Calculated properties

formula	symmetry	functional	result	expt.
tetragonal Al4 Ca3 Sc3 Y2	P4/mmm	r2SCAN meta-GGA	volumetric mass density 2.84 g/cm3; cohesive energy 3.69 eV atom⁻¹; DOS at the Fermi level 0.492 per eV per atom	-
Sc3TlC	Pm-3m	r2SCAN meta-GGA	volumetric mass density 6.25 g/cm3; E_hull (compound itself excluded from the hull) -134 meV atom⁻¹; cohesive energy 5.12 eV atom⁻¹; DOS at the Fermi level 0.06 per eV per atom	-
BaBe2P2	P-3m1	DFT (PBE)	volumetric mass density 3.84 g/cm3; E_hull (compound itself excluded from the hull) 131 meV atom⁻¹; cohesive energy 3.87 eV atom⁻¹	-
monoclinic N1 O1 Se2 Tb3	C2/m	r²SCANh	volumetric mass density 7.54 g/cm3; E_hull (compound itself excluded from the hull) 2 meV atom⁻¹	-
hexagonal Be	P63/mmc	DFT (PBEsol)	volumetric mass density 1.911 g/cm3; average distance from each atom to its closest neighbor 2.206 Å; lattice parameter along the a axis 2.253 Å; unit cell dimension c 3.564 Å; ⟨d⟩ from the Be site to its 12 NNs 2.229 Å	density 1.85 g/cm³ (HCP, 298 K), a = 2.286, c = 3.583 Å (hcp, 291 K)
Ga2GeTe	Pmc21	r²SCAN+rVV10	volumetric mass density 5.38 g/cm3; E_hull (compound itself excluded from the hull) 16 meV atom⁻¹; cohesive energy 3.36 eV atom⁻¹	-
CaAg2ZrF8	I-4	r2SCAN meta-GGA	volumetric mass density 4.92 g/cm3; E_hull (compound itself excluded from the hull) 35 meV atom⁻¹; cohesive energy 4.84 eV atom⁻¹	-
tetragonal C1 Cl2 F6 Si1	P-42m	r²SCAN+rVV10	volumetric mass density 2.11 g/cm3; E_hull (compound itself excluded from the hull) 25 meV atom⁻¹; cohesive energy 4.31 eV atom⁻¹	-